formula  space group  case  functional  remark  result  lab value
Ag4Pd4Mg  I4/mmm  -  r²SCAN  -  reflectance at 450 nm 50 %; reflectance at 550 nm 56 %; reflectance at 633 nm 58 %; reflectance at 650 nm 59 %  -
Sn2O3  P21/c  under biaxial strain of -0.75% in the (001) plane  r2SCAN+D3(BJ)  -  energy difference ΔE with respect to the unstrained lattice 1.095 meV atom⁻¹; average of the two in-plane principal stresses (tension taken as positive) -1.699 GPa  -
SnAgF6  P-1  neutral F monovacancy (V_F) (site 3 of 3), cell size N_atoms = 32  HSE  -  density of electronic states g(E) within roughly 0.4 eV on either side of the Fermi level 0.330 states/eV per atom  -
Th6TcIn2  P-62m  -  r²SCAN  -  CIE 1976 lightness 85; color coordinate a* 1; CIE b* 3; C*_ab 3  -
Nb2Ta4Ti5  P-1  -  r²SCAN  -  average net Bader charge per Ti atom 0.57 e; average net Bader charge per Ta atom -0.51 e; average net Bader charge per Nb atom -0.42 e  -
V2NaSbO8  C2/m  -  r²SCAN  -  effective mass of electrons 2.60 m0  -
wurtzite BeO  P63mc  Li–vacancy defect pair (Li_Be–V_Be)  HSE  Li_Be–v_Be(+2) can rearrange into a lower defect; the host may rearrange around Li_Be–v_Be(+2); Li_Be–v_Be can rearrange into a lower defect  pair binding energy for Li_Be• + V_Be• → (Li_Be-V_Be)•• (energy released on pairing) 0.24 eV  -
CaAgP3O9  P-1  holes  r2SCAN + spin-orbit coupling  The holes are so heavy that they may hop rather than move in bands, which the calculation assumes  peak thermoelectric power factor per relaxation time at 300 K 4.0 ×10¹⁰ W/(m K² s); peak thermoelectric power factor per relaxation time at 600 K 3.5 ×10¹⁰ W/(m K² s); peak thermoelectric power factor per relaxation time at 900 K 3.0 ×10¹⁰ W/(m K² s)  -
V4Ce3CaO16  P-4m2  -  HSE  -  maximum absolute local magnetic moment on Ce (atomic-sphere integration) 0.70 μB  -
Au8Mg6La3Ca3LiTe6  P4/nmm  -  r²SCAN  -  volume per atom 25 A^3/atom  -
In6La5Ca  Cmmm  -  r²SCAN  -  Ca–In nearest-neighbor distance 3.35 Å; La–In nearest-neighbor distance 3.36 Å  -
(301)-oriented Ag8Pt surface  I4/mmm  -  r²SCAN  -  surface energy γ 1.0 J/m2  -
Ag2Pt5Zr  I4/mmm  same cell size and shape as ZrPt5Cu2  r²SCAN  -  K_0 309 GPa  -
AuAgBa2Sb2  P-6m2  -  r2SCAN+rVV10  -  interband ε_2 at 0.5 eV 8.9; interband ε_2 at 0.75 eV 4.9; interband ε_2 at 1 eV 4.5; interband ε_2 at 1.25 eV 4.4; interband ε_2 at 1.5 eV 5.4; interband ε_2 at 2 eV 22  -
rock-salt EuS  -  -  r2SCAN+rVV10  the same as its TO mode, since it is a metal in this method  ω_LO(q → 0) 206 1/cm  zone-centre LO phonon 33 meV (approximate value)
MgZr(PO4)2·4H2O  P-1  -  r²SCAN  -  energy above the ground-state hull 0.0 meV atom⁻¹; E_coh 4.80 eV per atom; theoretical density 2.66 g cm⁻³  -